crystal  space group  case  functional  remark  result
amorphous Al2O3  -  Yb on Al's site, mean over sites  DFT-r2SCAN  the same calculation in HSE06 failed its lab check; a learned potential made the glass  transition level ε(0/+) measured from the VBM -0.08 eV; transition level ε(-/0) measured from the VBM 3.42 eV
C6H16B2Cl4N2  P-1  +3% biaxial strain in the (001) plane  r²SCAN+D3(BJ)  -  computed minimum vertical band gap 6.519 eV
K2SrAcO4  P2/m  -  DFT-r2SCAN  -  total m_s (with SOC) 0.76 μB per formula unit
SbF₅  #87  -  HSE06+D3  -  cell volume per atom 14.8 Å3/atom
Fe₂Ge  #164  -  DFT-r2SCAN  -  germanium electric field gradient (V_zz) 3.76 ×10²¹ V/m²; Ge-site field-gradient asymmetry parameter 0.00; magnitude of e²qQ/h at the Ge site 17.8 MHz; Ge NQR frequency ν_NQR (highest line) 2.97 MHz
Sr2LuReO6  P21/c  -  r²SCAN shifted to the HSE06 gap  -  computed excess of the optical onset over the energy gap 0.06 eV; direct-transition absorption onset at α = 10 × 10⁴ cm⁻¹ 1.63 eV; absorption coefficient at 589 nm from direct transitions 0.47 per μm; ideal solar cell efficiency η (thickness L = 0.5 μm, direct absorption) 27.5 %
NpULiSe₄  #74  -  r²SCAN+rVV10  -  mean Bader effective charge Q_B of Li 0.90 e; mean Bader effective charge Q_B of U 1.97 e; mean Bader effective charge Q_B of Np 1.81 e; mean Bader effective charge Q_B of Se -1.17 e
GaAlIn₂B₂P₆  #1  -  AM05  -  harmonic average of the effective mass of holes over crystal directions 0.254 m_e
ScFeSb₂O₆  #2  -  r²SCAN+U+rVV10  -  largest local moment 3.42 μ_B; volume magnetization μ_0M 0.00 T; energy advantage of parallel spin alignment over the best alternative arrangement -15 meV per magnetic atom
Ag₄In₃GaSe₈O₃₂ (20-1) surface  #12  -  DFT-r2SCAN  -  VBM depth below vacuum 6.19 eV
Au₉RhY₅  #8  -  DFT-r2SCAN  -  computed E_gap 0.00 eV
In₇Ni₅La  #44  -  DFT-r2SCAN  -  number of electrons in occupied 5s states per In atom 1.1; E_F-referenced center of mass of the occupied In 5s partial DOS -5.92 eV; number of electrons in occupied 5p states per In atom 2.2; E_F-referenced center of mass of the occupied In 5p partial DOS -3.51 eV